Within r2SCAN+U, La3Cu2O7 (Cmcm) is found to have a cell volume of 613.0 Å³ and a number of formula units Z of 4.
Within r2SCAN, Tm3CS2 (Immm) is found to have a cell volume (Z = 2) of 222.7 Å³.
L12 FeNi$_3$ was studied in SevenNet-0 (machine-learned potential), where its unit cell volume (Z = 1) equals 44.16 Å³.
Within r2SCAN, anti-B-sesquioxide-type Mg$_3$N$_2$ is found to have a unit cell volume of 345.1 Å³, a number of formula units Z of 6 and a volume per atom of 11.50 Å³.
Within r2SCAN, In$_3$AlAs$_4$ (P$\bar{4}$m2) is found to have a unit cell volume of 215.6 Å³ and a number of atoms in the cell of 8.
ZrSi$_2$C$_3$ (P3m1) was studied in r2SCAN+rVV10, where its unit cell volume equals 68.45 Å³ and its number of formula units Z equals 1.
Within r2SCAN+D3(BJ), WMoS$_3$Se (Cm) is found to have a conventional cell volume of 222.8 Å³ and a number of atoms in the cell of 12.
CsNb$_2$S$_4$ (Pnnm) was studied in r2SCAN+rVV10, where its volume of the conventional unit cell equals 344.4 Å³ and its number of formula units Z equals 2.
Lu$_2$TaNbO$_8$ (P2) was studied in PBEsol, where its cell volume V equals 140.7 Å³ and its number of formula units Z equals 1.
Within r2SCAN, NiAuIn (Imma) is found to have a volume of the conventional unit cell of 219.6 Å³, a number of atoms in the cell of 12 and a volume per atom of 18.30 Å³.
Within GFN1-xTB (tight binding), W2Mo2S7Se (Cm) is found to have a conventional cell volume of 420.6 Å³, a number of formula units Z of 2 and a volume per atom of 17.53 Å³.
Within r2SCAN+rVV10, PbSiO$_3$ (C2/c) is found to have a unit-cell volume of 907.2 Å³ and a number of formula units Z of 12.
Within r2SCAN, LiSi$_3$P$_3$ (Pmc2$_1$) is found to have a unit cell volume of 273.3 Å³ and a number of formula units Z of 2.
Within SevenNet-l3i5 (machine-learned potential), MoSnO$_4$ (Cmmm) is found to have a unit cell volume of 148.0 Å³ and a number of atoms in the cell of 12.
Within r2SCAN, Ti$_2$FeAl$_3$ (R$\bar{3}$m) is found to have a unit-cell volume (hexagonal axes) of 271.3 Å³ and a number of formula units Z of 3.
Within PBEsol, Sr2Pt3LiBi4 (P-4m2) is found to have a unit-cell volume (10 atoms) of 252.3 Å³ and a volume per atom of 25.23 Å³.